| crystal | space group | method | result |
|---|---|---|---|
| tetragonal KLiFeBr4 | No. 82 | r²SCAN+U+rVV10 | electron density-of-states effective mass 22 m0; conduction band effective density of states N_c at room temperature 2.7e+21 per cm³; energy difference from the first conduction band to the next with the same spin 0.30 eV; effective hole mass for density of states calculations 17 m0; effective DOS N_v (T = 300 K) 1.7e+21 per cm³; energy offset ΔE to the next same-spin valence band 0.29 eV |
| monoclinic PN2H | No. 13 | DFT (r2SCAN) | electron density-of-states effective mass 1.9 m0; conduction band effective density of states N_c at room temperature 6.6e+19 per cm³; energy of the next conduction band above the lowest one 0.28 eV; hole eff. mass 3.7 m0; effective hole mass for density of states calculations 8.2 m0; effective DOS N_v (T = 300 K) 5.9e+20 per cm³ |
| monoclinic C7H5Br2O2Re | No. 11 | r²SCAN+rVV10 | electron density-of-states effective mass 1.7 m0; conduction band effective density of states N_c at room temperature 5.3e+19 per cm³; energy of the next conduction band above the lowest one 0.24 eV; hole eff. mass 3.3 m0; effective hole mass for density of states calculations 6.1 m0; effective DOS N_v (T = 300 K) 3.8e+20 per cm³ |
| monoclinic C15H17CuN5O | No. 4 | r²SCAN+rVV10 | electron density-of-states effective mass 2.9 m0; conduction band effective density of states N_c at room temperature 1.2e+20 per cm³; energy difference from the first conduction band to the next with the same spin 0.00 eV; energy of the opposite-spin conduction band minimum above the CBM 0.38 eV; effective hole mass for density of states calculations 14 m0; effective DOS N_v (T = 300 K) 1.3e+21 per cm³ |
| triclinic Sr5Ti5O13 | No. 2 | r²SCAN+U | electron density-of-states effective mass 1.6 m0; conduction band effective density of states N_c at room temperature 5.3e+19 per cm³; energy difference from the first conduction band to the next with the same spin 0.03 eV; hole eff. mass 1.1 m0; effective hole mass for density of states calculations 2.5 m0; effective DOS N_v (T = 300 K) 9.9e+19 per cm³ |
| orthorhombic K4Cd2PbSn | No. 38 | DFT (r2SCAN) | electron density-of-states effective mass 0.78 m0; conduction band effective density of states N_c at room temperature 1.7e+19 per cm³; energy of the next conduction band above the lowest one 0.50 eV; hole eff. mass 0.72 m0; effective hole mass for density of states calculations 0.83 m0; effective DOS N_v (T = 300 K) 1.9e+19 per cm³ |
| monoclinic Bi4ZnO9 | No. 13 | DFT (r2SCAN) | electron density-of-states effective mass 2.2 m0; conduction band effective density of states N_c at room temperature 8.4e+19 per cm³; energy of the next conduction band above the lowest one 0.31 eV; hole eff. mass 4.7 m0; effective hole mass for density of states calculations 9.8 m0; effective DOS N_v (T = 300 K) 7.7e+20 per cm³ |
| K3MnH6 | Fm-3m | DFT (r2SCAN) | electron density-of-states effective mass 2.9 m0; conduction band effective density of states N_c at room temperature 1.2e+20 per cm³; energy difference from the first conduction band to the next with the same spin 0.00 eV; hole eff. mass 11 m0; effective hole mass for density of states calculations 10 m0; effective DOS N_v (T = 300 K) 8.3e+20 per cm³ |
| monoclinic AuCr(SO4)2 | No. 12 | r²SCAN+U | electron density-of-states effective mass 9.2 m0; conduction band effective density of states N_c at room temperature 7e+20 per cm³; energy difference from the first conduction band to the next with the same spin 0.02 eV; hole eff. mass 9.9 m0; effective hole mass for density of states calculations 13 m0; effective DOS N_v (T = 300 K) 1.1e+21 per cm³ |
| NaBr3 | Pnma | r²SCAN+rVV10 | electron density-of-states effective mass 7.4 m0; conduction band effective density of states N_c at room temperature 5.1e+20 per cm³; energy of the next conduction band above the lowest one 0.00 eV; hole eff. mass 3.9 m0; effective hole mass for density of states calculations 4.9 m0; effective DOS N_v (T = 300 K) 2.7e+20 per cm³ |
| monoclinic Tc2O5F4 | No. 14 | r²SCAN+rVV10 | electron density-of-states effective mass 14 m0; conduction band effective density of states N_c at room temperature 1.3e+21 per cm³; energy of the next conduction band above the lowest one 0.00 eV; effective hole mass for density of states calculations 22 m0; effective DOS N_v (T = 300 K) 2.5e+21 per cm³; energy spacing of the two uppermost valence bands 0.00 eV |
| GdGeSbO6 | P312 | DFT (r2SCAN) | electron density-of-states effective mass 0.26 m0; conduction band effective density of states N_c at room temperature 3.3e+18 per cm³; energy difference from the first conduction band to the next with the same spin 2.49 eV; energy of the opposite-spin conduction band minimum above the CBM 0.11 eV; hole eff. mass 4.3 m0; effective hole mass for density of states calculations 11 m0 |
| orthorhombic BaMgHF3 | No. 63 | DFT (r2SCAN) | electron density-of-states effective mass 2.5 m0; conduction band effective density of states N_c at room temperature 9.6e+19 per cm³; energy of the next conduction band above the lowest one 0.58 eV; hole eff. mass 1.8 m0; effective hole mass for density of states calculations 2.9 m0; effective DOS N_v (T = 300 K) 1.3e+20 per cm³ |
| rhombohedral Rb4NpPu3Te8 | No. 166 | r²SCAN+rVV10 | electron density-of-states effective mass 14 m0; conduction band effective density of states N_c at room temperature 1.4e+21 per cm³; energy difference from the first conduction band to the next with the same spin 0.00 eV; energy of the opposite-spin conduction band minimum above the CBM 1.09 eV; hole eff. mass 1.2 m0; effective hole mass for density of states calculations 0.94 m0 |
| rhombohedral NaScPo2 | No. 166 | r²SCAN+rVV10 | electron density-of-states effective mass 2.1 m0; conduction band effective density of states N_c at room temperature 7.6e+19 per cm³; energy of the next conduction band above the lowest one 0.96 eV; hole eff. mass 0.34 m0; effective hole mass for density of states calculations 0.80 m0; effective DOS N_v (T = 300 K) 1.8e+19 per cm³ |
| monoclinic Mn4OF8 | No. 9 | r²SCAN+U | electron density-of-states effective mass 12 m0; conduction band effective density of states N_c at room temperature 1e+21 per cm³; energy difference from the first conduction band to the next with the same spin 0.00 eV; hole eff. mass 18 m0; effective hole mass for density of states calculations 14 m0; effective DOS N_v (T = 300 K) 1.3e+21 per cm³ |
| monoclinic CsTlBe2F8 | No. 12 | DFT (r2SCAN) | electron density-of-states effective mass 1.6 m0; conduction band effective density of states N_c at room temperature 5.1e+19 per cm³; energy of the next conduction band above the lowest one 4.37 eV; hole eff. mass 16 m0; effective hole mass for density of states calculations 23 m0; effective DOS N_v (T = 300 K) 2.7e+21 per cm³ |
| trigonal KCoIO6 | No. 149 | DFT (r2SCAN) | electron density-of-states effective mass 22 m0; conduction band effective density of states N_c at room temperature 2.6e+21 per cm³; energy difference from the first conduction band to the next with the same spin 0.00 eV; hole eff. mass 18 m0; effective hole mass for density of states calculations 15 m0; effective DOS N_v (T = 300 K) 1.5e+21 per cm³ |
| tetragonal SrIF | No. 129 | r²SCAN+rVV10 | electron density-of-states effective mass 0.80 m0; conduction band effective density of states N_c at room temperature 1.8e+19 per cm³; energy of the next conduction band above the lowest one 0.00 eV; hole eff. mass 1.4 m0; effective hole mass for density of states calculations 5.7 m0; effective DOS N_v (T = 300 K) 3.4e+20 per cm³ |
| triclinic SrCd2ZnF8 | No. 2 | DFT (r2SCAN) | electron density-of-states effective mass 0.48 m0; conduction band effective density of states N_c at room temperature 8.4e+18 per cm³; energy of the next conduction band above the lowest one 2.78 eV; hole eff. mass 8.4 m0; effective hole mass for density of states calculations 9.4 m0; effective DOS N_v (T = 300 K) 7.2e+20 per cm³ |
| orthorhombic NaMnAsO4 | No. 62 | r²SCAN+U | electron density-of-states effective mass 0.43 m0; conduction band effective density of states N_c at room temperature 7.1e+18 per cm³; energy difference from the first conduction band to the next with the same spin 1.26 eV; hole eff. mass 7.0 m0; effective hole mass for density of states calculations 9.5 m0; effective DOS N_v (T = 300 K) 7.4e+20 per cm³ |
| orthorhombic Zr2O(AsO4)2 | No. 64 | DFT (r2SCAN) | electron density-of-states effective mass 1.7 m0; conduction band effective density of states N_c at room temperature 5.7e+19 per cm³; energy of the next conduction band above the lowest one 0.00 eV; hole eff. mass 3.9 m0; effective hole mass for density of states calculations 5.8 m0; effective DOS N_v (T = 300 K) 3.5e+20 per cm³ |
| tetragonal Eu2GeMoO8 | No. 82 | DFT (r2SCAN) | electron density-of-states effective mass 5.5 m0; conduction band effective density of states N_c at room temperature 3.2e+20 per cm³; energy difference from the first conduction band to the next with the same spin 0.04 eV; energy of the opposite-spin conduction band minimum above the CBM 2.31 eV; hole eff. mass 5.1 m0; effective hole mass for density of states calculations 7.5 m0 |
| triclinic C9H12N2O6 | No. 1 | r²SCAN+rVV10 | electron density-of-states effective mass 12 m0; conduction band effective density of states N_c at room temperature 9.9e+20 per cm³; energy of the next conduction band above the lowest one 0.07 eV; hole eff. mass 20 m0; effective hole mass for density of states calculations 9.1 m0; effective DOS N_v (T = 300 K) 6.9e+20 per cm³ |